Simulation summary

[r²SCAN] AlTa3N6 in Cmcm: volumetric mass density = 8.95 g/cm^3, energy above the convex hull of competing phases = 119 meV atom⁻¹, atomization energy per atom = 6.85 eV per atom
[r²SCAN] GaAlTeO6 in P42nm, at 300 K: ω at 50% κph accumulation = 95 1/cm, ω at 90% κph accumulation = 204 1/cm
[r²SCAN] LaYCo2 in Pmc21: d ln M/d ln V = 0.77, bulk modulus = 38.6 GPa
[r2SCAN shifted to the HSE06 gap] K2HgSn in Cmcm: calculated onset energy in excess of the band gap Eg = 0.28 eV, photon energy hν at the 10 per micron onset of direct absorption = 1.42 eV, α at 589 nm (direct transitions only) = 76 per μm, theoretical maximum power conversion efficiency of a 0.5 μm thick solar cell from direct absorption = 3.2 %
[r²SCAN] Cu7Te4 in P-3m1: plasma frequency = 2.45 eV, rms Fermi velocity ⟨v_F²⟩^(1/2) = 4.03 ×10⁵ m/s, product of electrical resistivity ρ and carrier mean free path λ = 34.4 ×10⁻¹⁶ Ω m², smallest intraband plasma frequency = 1.28 eV, Drude plasma energy (maximum over directions) = 2.86 eV, best-axis ρλ = 25.7 ×10⁻¹⁶ Ω m²
[Boltzmann equation in r2SCAN, with Hf's mass set to 88.9] HfMoN2 in Pnma, temperature: 300, mass of: Hf, mass: 88.9 (remark: without scattering by electrons; metallic, and in good metals electrons carry most of the heat; the lattice part leaves out scattering by electrons, so may be too high): b-direction κph at 300 K from the Peierls–Boltzmann equation at the r²SCAN level, with one element assigned a different atomic mass = 21.22 W m-1 K-1, c-axis lattice thermal conductivity at 300 K from the Boltzmann transport equation in r2SCAN with the atomic mass of one element altered = 13.08 W m-1 K-1
[r²SCAN] CdZrO3 in Pnma: K0 = 182 GPa
[r²SCAN] BaMgBe2(BO3)2F2 in P-3c1: ΔEf = -3.17 eV per atom
[r2SCAN+D4] NbSi2P4 in R3m: atomic volume = 19.3 A^3/atom
[HSE] amorphous Al2O3, Co on Al's site, mean over sites (remark: this method failed its lab check; a learned potential made the glass): trap level Et − Ev (0/+) = 0.52 eV, trap depth Ec − Et (0/+) = 4.95 eV, trap level Et − Ev (−/0) = 2.09 eV, trap depth Ec − Et (−/0) = 3.37 eV
[r2SCAN with HSE06 band edges] Ruddlesden–Popper Ba3Zr2O7, vacancy on the Zr sublattice (VZr) (remark: further charges may be stable): zero-phonon line energy E_ZPL for capture of an electron by the defect with charge -3 = 2.74 eV, lattice relaxation energy for electron capture by the -3 charge state = 0.85 eV, average phonon energy for electron capture in charge state -3 = 37 meV, lower bound on the Huang–Rhys factor S for electron capture in charge state -3 = 23.0, configuration-coordinate crossing-point barrier for electron capture by the -3 charge state = 1.05 eV, free-to-bound emission peak (radiative electron capture, initial q = -3) = 1.89 eV
[GGA-PBEsol] Sc4AgZn5 in P4/mmm, neutral Sc antisite on the Zn site (ScZn) (site 3 of 3), 40-atom cell: density of states within about 0.4 eV of the Fermi energy = 0.803 states/eV per atom
[r2SCAN with HSE06 band edges] Sr3WO6 in R-3, Cl on O's site, site 18f at 0.03 0.18 0.41 (remark: further charges may be stable): trap level Et − Ev (0/+) = 3.63 eV, trap depth Ec − Et (0/+) = 1.10 eV
[r2SCAN+U] Li6PuO6 in R-3m: magnitude of ms(Pu) with SOC = 1.98 μ_B
[r2SCAN + SOC] Mg2Te3O8 in C2/c, hole carriers: (S²σ/τ)_max at T = 300 K = 15 ×10¹⁰ W/(m K² s), (S²σ/τ)_max at T = 600 K = 21 ×10¹⁰ W/(m K² s)
[r²SCAN] Ru3Rh in P-6m2: bare Drude plasma energy = 7.58 eV, minimum unscreened plasma energy over polarizations = 6.35 eV, lowest plasmon frequency = 10.37 eV, plasmonic figure of merit −ε′/ε″ at 633 nm = 0.02, fraction of incident sunlight absorbed by an opaque specimen = 26 %, visible transmittance T_vis at a film thickness of 10 nm = 6 %
[r²SCAN] Tm2Co7B3 in P6/mmm (remark: 4f moments left out): d ln M/d ln V = 1.09, bulk modulus = 198 GPa
[r²SCAN] AgSbSe2 in C2/c: DOS effective mass md* of the conduction band = 0.83 m0, Nc at 300 K = 1.9e+19 cm^-3, energy of the next conduction band above the lowest one = 0.00 eV, hole effective mass mh* = 0.26 m0, hole density-of-states effective mass = 0.76 m0, valence-band effective DOS at 300 K = 1.7e+19 cm^-3
[PBEsol+D3(BJ)] Bi in P63/mmc, (10-10) slab, 9.3 Å film (remark: doubtful: it includes the strain energy of another functional's geometry): specific surface energy = 0.46 J/m^2; vs measured: Bi (phase not stated): mean surface energy 0.501 J/m² (509 to 518 K)
[r2SCAN+rVV10] (XeF2)(N2O4) in P-1: energy above the hull (EAH) = 106 meV atom⁻¹, atomization energy per atom = 2.91 eV per atom, volumetric mass density = 3.18 g/cm^3, formation energy per atom including spin-orbit coupling = -0.393 eV per atom
[r2SCAN+rVV10] SnS2 in R-3m, (0001) slab, top layer S, then Sn: specific surface energy = 0.14 J/m^2
[r²SCAN] CsBa2TaO5 in Immm, on the lattice of RbBa2TaO5 (remark: without LO-TO splitting): maximum zone-center phonon frequency (no LO-TO splitting) = 685 1/cm
[r²SCAN] Nb3PdCu in I4mm: atomic volume = 16.2 A^3/atom
[r²SCAN] TlIO3 in R3m: rms displacement of Tl along c at 298 K = 0.170 Å, u_rms of Tl perpendicular to c at 298 K = 0.181 Å, rms displacement of I along c at 298 K = 0.106 Å, u_rms of I perpendicular to c at 298 K = 0.109 Å, rms displacement of O along c at 298 K = 0.179 Å, u_rms of O perpendicular to c at 298 K = 0.192 Å
[HSE] C2P4O4S4F4 in P2/c: calculated Eg (direct) = 5.10 eV, calculated fundamental gap including spin–orbit effects = 4.96 eV
[r²SCAN] Fe7Al12 in P-1, (10-1) slab, top layer Al, then Al, FeAl2, Al, Fe5Al2, Al, FeAl2, Al, Al, Al and FeAl3: direction-averaged surface stress (tensile positive) = 0.3 N/m
[r2SCAN+U+rVV10 and HSE06] VW2Se2S4 in P3m1: optical dielectric constant = 11.7, ionic dielectric constant = 0.03, refraction index = 3.42, optical anisotropy Δn = 1.648, electronic zero-frequency reflectivity R(0) = 0.300, electronic contribution to the polarizability = 32.6 Å³ per formula unit
[r²SCAN] Ba2Ir4Sn5 in Cmcm: number of 5p electrons per barium atom in filled states = 6.0, mean energy of the filled barium 5p states measured from the valence band edge = -14.11 eV, number of 5d electrons per iridium atom in filled states = 8.2, mean energy of the filled iridium 5d states measured from the valence band edge = -2.85 eV, number of 5s electrons per tin atom in filled states = 1.5, mean energy of the filled tin 5s states measured from the valence band edge = -7.87 eV
[r²SCAN] Rh3CuGa4 in I4/mmm: main component Vzz of the EFG tensor at Cu = 4.12 ×10²¹ V/m², Cu-site field-gradient asymmetry parameter = 0.00, modulus of the copper nuclear quadrupole coupling e²Qq/h = 21.9 MHz, highest zero-field quadrupole resonance frequency of the Cu nuclei = 11.0 MHz, main component Vzz of the EFG tensor at Ga = 5.85 ×10²¹ V/m², Ga-site field-gradient asymmetry parameter = 0.16
[HSE] InGaTe3 in Cc: atomic volume = 34.7 A^3/atom
[r2SCAN+rVV10 with HSE06 band edges] cubic ZnS(100)/tetragonal HfO2(100) stack: barrier height for holes going from ZnS to HfO2 = 2.05 eV, barrier height for electrons going from HfO2 to ZnS = -0.85 eV
[r²SCAN] TlCaHfF7 in Cmcm: number of 2p electrons per fluorine atom in filled states = 5.6, mean energy of the filled fluorine 2p states measured from the valence band edge = -2.30 eV